Q: What does HSE06 give for triclinic C32H36Br2N4 [P-1, triclinic]?
A: The calculated E_g (direct) is 1.67 eV and the calculated band-gap energy (incl. SOC) is 1.53 eV.

Task: estimate the r2SCAN+U result for rhombohedral ZnCoF6 [R-3, rhombohedral].
Answer: magnetic moment per atom 0.0 μB per atom

Q: What does LAK give for spinel CdCr2O4 [Fd-3m, cubic]?
A: The μ_spin(Cr) is 2.51 μ_B.

Q: What does r2SCAN give for tetragonal YCu9Ga2 [I41/amd, tetragonal]?
A: The DOS at E_F is 0.45 per eV per atom.